When Pt3PdCo2Si6 in Pmm2 is calculated with PET-OMat-S (machine-learned potential), the cell volume is 163.1 Å³ and the number of formula units Z is 1.
When BAlAsSb in Pm is calculated with SevenNet-0 (machine-learned potential), the cell volume (8 atoms) is 164.4 Å³.
We ran r2SCAN meta-GGA on CuIrNb2O8 in Imm2 and found that its cell volume (24 atoms) is 267.4 Å³.
We ran DFT (PBEsol) on LiSiNO in Pmmn and found that its unit cell volume (Z = 2) is 60.51 Å³.
We ran DFT-LDA on Co4AlFe3 in Im-3m and found that its volume of the unit cell is 170.4 Å³ and its number of atoms in the cell is 16.
When Ag2Ga2STe3 in P3m1 is calculated with rVV10, the conventional cell volume is 228.0 Å³ and the number of formula units Z is 1.
When Sm3MgAlS7 in P63 is calculated with HSE06 hybrid DFT, the cell volume is 518.4 Å³ and the number of atoms in the cell is 24.
We ran OFR2 on Hf2Nb2Zn in I4/mmm and found that its cell volume is 183.6 Å³ and its number of atoms in the cell is 10.